First-principles data

With r²SCAN, we obtain for ZnSi2PN5 (No. 8) a magnetic moment of 0.00 Bohr magnetons per atom. Calculations on NaCuPS4 (No. 140) with r²SCAN yield a magnetic moment of 0.00 Bohr magnetons per atom.